{"compound": "PtFe₄Ti₅", "space_group": "P4/mmm, no. 123", "method": "DFT-r2SCAN", "ħω_p (intraband, unscreened) [eV]": 4.62, "smallest principal value of unscreened ħω_p [eV]": 3.82, "lowest plasmon energy [eV]": 14.60, "fraction of incident sunlight absorbed by an opaque specimen [%]": 42, "light transmittance τv of a 10 nm layer [%]": 27, "hyperbolic bandwidth [eV]": 0.00}
{"compound": "Mg₃AsN", "space_group": "P4/mbm, no. 127", "method": "DFT-r2SCAN", "ab-plane effective electron mass [m₀]": 0.40, "me* along c [m₀]": 0.25}
{"compound": "Cu₂Y₆S", "space_group": "P2₁/c, no. 14", "method": "DFT-r2SCAN", "abs(CQ) for S [MHz]": 1.13, "highest ν_NQR(S) [MHz]": 0.632}
{"compound": "Ta₇LuO₁₉", "space_group": "P6̄c2, no. 188", "method": "DFT-r2SCAN", "Lu RMS displacement per axis at 0 K [angstrom]": 0.036, "Ta RMS displacement per axis at 0 K [angstrom]": 0.027, "O RMS displacement per axis at 0 K [angstrom]": 0.056}
{"compound": "Ca3N2", "space_group": "C2/m", "system": "temperature: 300", "method": "DFT-HSE06", "κL along the highest-κL direction (BTE, HSE06, 300 K) [W m⁻¹ K⁻¹]": 3.41, "average isotopically pure lattice thermal conductivity at 300 K (BTE, HSE06) [W m⁻¹ K⁻¹]": 2.87, "four-phonon scattering rate normalized to the total rate for heat-carrying phonons at 300 K (BTE at the HSE06 level) [%]": 14.2, "phonon mean free path at which the normalized cumulative κL reaches 0.5 (BTE with HSE06, T = 300 K) [nm]": 4.6, "lattice thermal conductivity along the a axis at 300 K from the Boltzmann transport equation with HSE06 [W m⁻¹ K⁻¹]": 2.92, "lattice thermal conductivity along the b axis at 300 K from the Boltzmann transport equation with HSE06 [W m⁻¹ K⁻¹]": 3.41}
{"compound": "GaRhY", "space_group": "Pnma, no. 62", "system": "neutral Rh vacancy, simulation box of 24 atoms", "method": "DFT-r2SCAN", "average outward displacement of the defect's nearest neighbors [angstrom]": 0.034, "largest host-atom relaxation distance [angstrom]": 0.088}
{"compound": "AuRhLa₂", "space_group": "Amm2, no. 38", "method": "DFT-r2SCAN", "perceptual lightness L*": 77, "redness (a*)": 2, "CIE b*": 3, "CIELAB chroma": 3}
{"compound": "AgBaF₆", "space_group": "P1̄, no. 2", "system": "neutral Ag vacancy, Ag-rich limit", "method": "DFT-r2SCAN", "formation energy E_f [eV]": 7.18}
{"compound": "ordered InAs₀.₇₅P₀.₂₅", "space_group": "P4̄3m, no. 215", "method": "r2SCAN+rVV10", "first moment of the normalized indium partial phonon density of states [cm⁻¹]": 121, "first moment of the normalized arsenic partial phonon density of states [cm⁻¹]": 175, "first moment of the normalized phosphorus partial phonon density of states [cm⁻¹]": 282}
{"compound": "Al₇C₃N₃", "space_group": "P6₃mc, no. 186", "method": "DFT-r2SCAN", "B0 [GPa]": 181}
{"compound": "NiB(010) (Cmcm) deposited on TaP(001) (I4₁md)", "method": "r2SCAN+rVV10", "smallest cross-interface atomic separation [angstrom]": 2.41, "ΔΦ (NiB relative to TaP) [eV]": 0.580}
{"compound": "PaTm₂Tl₂Se₆", "space_group": "C2/m, no. 12", "method": "r2SCAN+rVV10", "mean atomic volume [Å³/atom]": 30.5}
{"compound": "Au₃Sm₁₀As₈O₁₀", "space_group": "I4/m, no. 87", "method": "DFT-r2SCAN", "mean Sm Bader volume [Å^3]": 16.9, "mean Au Bader volume [Å^3]": 25.2, "mean As Bader volume [Å^3]": 25.9, "mean O Bader volume [Å^3]": 14.8}
{"compound": "Mg8Pt2Cu", "space_group": "C2/m", "method": "DFT-r2SCAN", "ħω_p [eV]": 6.02, "root-mean-square Fermi velocity [×10⁵ m/s]": 8.75, "ρ·λ [×10⁻¹⁶ Ω m²]": 12.4, "smallest intraband plasma frequency [eV]": 5.43, "maximum plasma frequency [eV]": 6.36, "product of bulk resistivity and mean free path (ρ0λ) along the optimal axis [×10⁻¹⁶ Ω m²]": 11.1}
{"compound": "Nb₄TaHfN₆", "space_group": "P6̄m2, no. 187", "method": "r2SCAN+SOC", "formation energy per atom [eV per atom]": -1.37}
{"compound": "Si₂CN₄", "space_group": "Aea2, no. 41", "system": "substitutional Ge on the C site", "method": "DD-RSH-CAM", "ε(2-/-) − Ev [eV]": 5.04, "Ec − ε(2-/-) [eV]": 2.42}
{"compound": "Ru₁₂Th₁₁C₁₈", "space_group": "I4̄3m, no. 217", "method": "DFT-r2SCAN", "ħω_p [eV]": 1.84, "root-mean-square Fermi velocity [×10⁵ m/s]": 2.33, "ρ·λ [×10⁻¹⁶ Ω m²]": 38.4}
{"compound": "CsNa2CrO4", "space_group": "I-42m", "method": "r2SCAN+U", "net magnetic moment μ [μB per atom]": 0.00}
{"compound": "baddeleyite-type HfO₂", "system": "Ca–S complex (Ca_Hf–S_O)", "method": "DFT-HSE06", "remark": "the host may rearrange around Ca_Hf–S_O(+6); Ca_Hf–S_O(+6) may not be converged; the host may rearrange around Ca_Hf(0); the host may rearrange around S_O(+6); S_O(+6) may not be converged", "E_bind for (Ca_Hf-S_O)•••••• from Ca_Hf× + S_O•••••• (positive means attraction) [eV]": 1.85}
{"compound": "(001) TiCl₃ surface", "space_group": "C2/c, no. 15", "system": "3 Cl termination above 2 Ti, pattern: 1 of 2 that end so", "method": "r2SCAN+U+rVV10", "surface energy per unit area [J/m^2]": 0.10}
{"compound": "Al₂Ga₂As₃Sb", "space_group": "Fmm2, no. 42", "method": "GFN1-xTB (tight binding)", "min. optical phonon freq. at Γ (imag. as negative) [cm⁻¹]": 40.75}
{"compound": "RuAg₃Br₇", "space_group": "Cm, no. 8", "method": "r2SCAN+rVV10", "Vzz(Ru) [×10²¹ V/m²]": 15.8, "(Vxx − Vyy)/Vzz at the Ru site": 0.03, "abs(CQ) for Ru [MHz]": 175, "highest ν_NQR(Ru) [MHz]": 52.6}
{"compound": "(010) RhCs₄O₄ surface", "space_group": "C2/m, no. 12", "system": "film 6.6 angstroms in thickness", "method": "DFT-r2SCAN", "surface energy per unit area [J/m^2]": 0.36}
{"compound": "Ir₈Sr₃B₆", "space_group": "Fmmm, no. 69", "method": "DFT-r2SCAN", "density of electronic states at εF [per eV per atom]": 0.20}